First-principles data

We ran HSE06 on Cd2Lu7Li7O16 (Cm) and found that its conventional cell volume (Z = 2) is 776.3 Å³. We ran PBEsol on PdNiIn2 (Fm-3m) and found that its conventional cell volume is 258.3 Å³ and its number of formula units Z is 4. When Co2LaGeN (Cmcm) is calculated with r2SCAN, the conventional cell volume is 296.6 Å³ and the number of formula units Z is 4. When HfSSe (P3m1) is calculated with LDA, the conventional cell volume is 66.03 Å³ and the number of atoms in the cell is 3. We ran r²SCAN+rVV10 on V4Ni3CuTe8 (Pm) and found that its conventional cell volume is 358.1 Å³ and its number of formula units Z is 1. We ran PBE on ramsdellite-type TiO2 and found that its conventional cell volume is 140.9 Å³ and its number of atoms in the cell is 12. We ran PBEsol on Cd3MgSe2Te2 (P3m1) and found that its conventional cell volume is 489.4 Å³ and its number of formula units Z is 2. When Al4NiY2Si2 (I4/mmm) is calculated with r2SCAN, the conventional cell volume is 322.6 Å³, the number of atoms in the cell is 18 and the volume per atom is 17.92 Å³. When ZnAg2Ba8 (C2/m) is calculated with r2SCAN, the conventional cell volume (22 atoms) is 1005 Å³. When MgCoO2 (R-3m) is calculated with PET-OMat-S (machine-learned potential), the conventional cell volume (hexagonal axes) is 116.2 Å³ and the number of atoms in the cell is 12. When TaCs2OI4Br (I4mm) is calculated with r2SCAN, the conventional cell volume is 749.8 Å³, the number of formula units Z is 2 and the volume per atom is 41.65 Å³. When Zn2AgY3 (P-3m1) is calculated with LDA, the conventional cell volume is 128.8 Å³ and the number of atoms in the cell is 6.